First-principles data

the TiN(001)/LaScO$_3$(001) interface was studied in r2SCAN+rVV10 (remark: this method failed a lab check: a work of adhesion's change between two substrates), where its interfacial work of separation equals 1.14 J m⁻², its min(W$_{sep}$, 2γ_metal) equals 1.14 J m⁻² and its contact angle θ equals 111 °.
Within DFT-HSE06, CsMgAgS$_2$ (Cmme) (-1.5% biaxial strain in the (010) plane) (remark: without LO-TO splitting) is found to have an ω$_{max}$(Γ) of 389 cm⁻¹.
Within DFT-r2SCAN, CrNiPt$_2$ (I4/mmm) is found to have a nearest-neighbour Cr–Pt distance of 2.67 Å and a nearest-neighbour Ni–Pt distance of 2.67 Å.
Within DFT-r2SCAN, PrAgSn (P6$_3$mc) is found to have an absorption cross section per particle volume (C$_{abs}$/V) for a small sphere immersed in water, 400 to 700 nm of 14 μm²/μm³ and an absorption cross section per particle volume (C$_{abs}$/V) for a small sphere immersed in water, 700 to 1350 nm of 2.9 μm²/μm³.
ordered Cd$_{0.2}$Zn$_{0.8}$Te (I-4m2) was studied in DFT-r2SCAN, where its atomic volume equals 29.8 Å3/atom.
Ga$_2$SiTe$_5$ (Imm2) was studied in r2SCAN+rVV10, where its magnetization M equals 0.00 μB per atom.
Within DFT-r2SCAN, CrNi$_2$ (Cmcm) (on the lattice of WNi2) (remark: without LO-TO splitting) is found to have an ω$_{max}$(Γ) of 224 cm⁻¹.
RbO$_2$Cl (Cmcm) (+3.6% shear strain between [001] and [100]) was studied in r2SCAN+D4 (remark: without LO-TO splitting), where its ω$_{max}$(Γ) equals 831 cm⁻¹.
Fe$_2$Ni$_5$Pd$_5$ (Pmmm) (1 + 1 superlattice) was studied in EAM (force field), where its Hill shear modulus equals 49.68 GPa, its polycrystalline Young's modulus (Hill) equals 134.7 GPa, its Voigt-Reuss-Hill Poisson ratio ν$_{VRH}$ equals 0.356, its polycrystalline longitudinal sound velocity equals 4.698 km s⁻¹, its v$_t$ (polycrystal) equals 2.221 km s⁻¹ and its Debye temperature Θ$_D$ from the average sound velocity equals 317.4 K.
Within DFT-PBEsol, Co$_2$SnPb$_3$ (Fmm2) is found to have a DOS within ~0.4 eV of E$_F$ of 0.810 states/eV per atom, a Hill shear modulus of 41.33 GPa, a polycrystalline Young's modulus (Hill) of 108.2 GPa, a maximum zone-centre vibrational frequency of the computational cell of 177.5 cm⁻¹, a Voigt-Reuss-Hill Poisson ratio ν$_{VRH}$ of 0.310 and a polycrystalline longitudinal sound velocity of 3.513 km s⁻¹.
Within r2SCAN+rVV10, C$_{14}$H$_{14}$Cl$_2$HgN$_2$O (P-1) is found to have a m* of holes at 27° from the a-axis of 2.7 m0 and a hole effective mass along a direction 2° from [1−11] of 3.1 m0.
Within MACE-MPA-0 (machine-learned potential), Ag2CaCl4 (C2/m) is found to have an atomic volume of 27.6 Å3/atom.
Within r2SCAN+rVV10, ML BiOBr contacted by RuAl(110) is found to have an ideal work of separation (unrelaxed) of 0.533 J m⁻², a vertical separation d$_z$ at the interface of 2.785 Å, a WF of the contact of 4.816 eV and a vacuum-level shift ΔE$_{vac}$ upon sheet adsorption of -0.419 eV.
Within DFT-r2SCAN, ScPd$_5$ (P-62m) is found to have a ρ × λ (worst axis) of 17.7 ×10⁻¹⁶ Ω m².
A Co vacancy in shandite-type Co$_3$InSnS$_2$ was studied in r2SCAN with HSE06 band edges (remark: further charges may be stable), where its transition level ε(0/−1) measured from the VBM equals 0.40 eV, its transition level ε(0/−1) measured down from the CBM equals 0.32 eV, its transition level ε(−1/−2) measured from the VBM equals 0.53 eV and its transition level ε(−1/−2) measured down from the CBM equals 0.19 eV.
praseodymium indate (Pnma) was studied in DFT-r2SCAN, where its static dielectric constant ε$_0$ equals 20.2.